## Ca2PI [R-3m]
TASK results
remark: doubtful
electron band mass: 0.47 mₑ

## ZnSe, (001)-plane biaxial strain: +1.5%, cell clamped out of plane
r²SCAN+D3(BJ) results
electron band mass: 0.12 mₑ
measured: unstrained ZnSe (F-43m): electron mass = 0.16 m_e (298 K, density-of-states)

## Al3PAsSb [Imm2]
PBEsol+D3(BJ) results
remark: doubtful
electron band mass: 0.33 mₑ

## zinc-blende GaP [F-43m]
PBEsol results
electron band mass: 0.31 mₑ
measured: electron mass = 0.35 m_e (zincblende)

## BaSr2Al3Si3H3 [R3]
PBEsol results
electron band mass: 0.26 mₑ

## BaCO3 [R3m], +4.5% uniaxial strain along [0001], other dimensions held
PBEsol results
electron band mass: 0.82 mₑ

## Na6SnO5 [I4mm]
r²SCAN results
electron band mass: 0.37 mₑ

## ordered ZnS0.5Te0.5 [P-4m2], +1.2% isotropic strain within the (001) plane
TASK results
electron band mass: 0.23 mₑ

## Ag2ZnSiO4 [Pc]
r²SCAN results
electron band mass: 0.36 mₑ

## B2NP [I-42d], +1.5% biaxial strain in the (110) plane, other dimensions held
vdW-DF-C09 results
electron band mass: 0.34 mₑ

## rocksalt BaS, (111)-plane biaxial strain: +1.5%, cell clamped out of plane
RPBE results
electron band mass: 0.47 mₑ

## SnSiO4 [I-4], on the lattice of GeSiO4
LDA results
electron band mass: 0.50 mₑ

## BaSrHfZrO6 [P2/m], P = 2 GPa
SCAN results
electron band mass: 0.53 mₑ

## LaPS [P2_1/m]
r²SCAN+rVV10 results
electron band mass: 0.36 mₑ

## AlB5N6 [P31m]
PBEsol results
electron band mass: 0.45 mₑ

## CuZn2InSe4 [I-4]
r²SCAN results
electron band mass: 0.10 mₑ

## Ag3InSe2I2 [P-4m2]
r²SCAN+rVV10 results
electron band mass: 0.15 mₑ

## BGaP2 [R3m]
PBEsol results
electron band mass: 0.31 mₑ

## cubic perovskite KTaO3
PBEsol results
electron band mass: 0.39 mₑ
measured: electron mass = 0.8 m_e (perovskite, density-of-states, Seebeck coefficient)

## InAl2Sb3 [I-4m2]
SCAN results
electron band mass: 0.06 mₑ

## rocksalt SrS, +0.75% isotropic strain within the (001) plane
r²SCAN results
remark: doubtful
electron band mass: 0.42 mₑ

## half-Heusler ZrCoAs
PBEsol results
remark: doubtful
electron band mass: 2.30 mₑ

## AlN
LAK results
electron band mass: 0.32 mₑ

## zinc-blende BP [F-43m], +2.4% biaxial strain in the (001) plane, other dimensions held
r²SCAN results
electron band mass: 0.31 mₑ
measured: unstrained BP (zincblende, F-43m): electron mass = 0.67 m_e (300 K)